DFT results

Formula & Space group & Theory & Valence-band separation E_v1 − E_v2 within the VBM spin channel [eV] \\
\hline
Sr2ScOsO6 & P21/c & r²SCAN & 0.31 \\
MgRhOsO6 & P42nm & r²SCAN & 0.00 \\